Simulation summary

Q: What does r2SCAN give for LaGeSbO6 [P312]?
A: The stiffness coefficient c11 is 288 GPa, the stiffness coefficient c12 is 134 GPa, the stiffness coefficient c13 is 96.2 GPa, the stiffness coefficient c33 is 195 GPa, the stiffness coefficient c44 is 61.0 GPa and the stiffness coefficient c15 is 28.1 GPa.

Task: estimate the r2SCAN+rVV10 result for NH4I [P4/nmm] (remark: without LO-TO splitting).
Answer: ω_max(Γ) 3255 cm-1

Task: estimate the LDA result for Ni3InGe2 [P6/mmm] (compare: mixture).
Answer: LDA equilibrium volume 14.13 Å³ per atom and E_f (LDA) -0.350 eV per atom

Task: estimate the r2SCAN result for BaSr₂Si₃O₉ [P-1, No. 2] (temperature: 600 K).
Answer: size of cubic forces relative to harmonic forces in per cent for classical thermal motion 20, percent 4-phonon contribution to τ⁻¹ of heat-carrying phonons 16 and percentage contribution of tunneling to thermal conductivity 45

Task: estimate the MACE-MPA-0 (machine-learned potential) result for CuSnAs₂ [I-42d, No. 122].
Answer: wavenumber of the lowest-lying optical phonon at the Brillouin zone centre (negative if imaginary) 65.56 cm-1

Q: What does derived from AMSET without the carriers' screening of phonons (r2SCAN's bands fitted to HSE06's, with spin-orbit coupling), and from the phonons' Boltzmann equation (r2SCAN) give for MgZrN₂ [I4₁/amd, No. 141]?
A: The maximum p-type thermoelectric figure of merit at 600 K (κ_L scaled from 300 K) is 0.102.

Task: estimate the r2SCAN result for Li7CmO6 [P1].
Answer: abs(m_s) on Cm (SOC) 4.74 μB and total spin moment M_spin with spin–orbit coupling (SOC) 4.89 μB per formula unit

Task: estimate the r2SCAN with spin–orbit coupling result for holes in RbSbS2 [P-1].
Answer: maximum PF/τ at 300 K 8.3 ×10¹⁰ W/(m K² s), maximum PF/τ at 600 K 11 ×10¹⁰ W/(m K² s) and maximum PF/τ at 900 K 13 ×10¹⁰ W/(m K² s)

Q: What does r2SCAN give for AuIn2 [Fm-3m]?
A: The average on-site IFC (Au) is 93 N/m and the average on-site IFC (In) is 77 N/m.

Task: estimate the r2SCAN result for Fe₄Pt₅Cu [P4/mmm, No. 123].
Answer: volume-normalised absorption cross-section of a small spherical particle in water over 400–700 nm 12 μm²/μm³ and volume-normalised absorption cross-section of a small spherical particle in water over 700–1350 nm 5.2 μm²/μm³

Task: estimate the r2SCAN with spin–orbit coupling result for Ag2MgSiSe3S [Cm].
Answer: largest principal value of the undoped σ/τ tensor at 900 K 0.0020 ×10¹⁸ per Ω m s, undoped electrical conductivity normalised by relaxation time τ (second principal axis, 900 K) 0.0018 ×10¹⁸ per Ω m s and relaxation-time-normalized conductivity at 900 K (undoped, third-highest principal value) 0.0015 ×10¹⁸ per Ω m s

Q: What does r2SCAN+rVV10 shifted to the HSE06 gap give for CsMgBr₃ [P6₃/mmc, No. 194]?
A: The long-wavelength refractive index is 1.78, the electronic contribution to the dielectric constant is 3.16, the index of refraction n for 589 nm light is 1.81, the optical anisotropy Δn in the long-wavelength limit is 0.003, the birefringence Δn at 589 nm is 0.002 and the Abbe number is 38.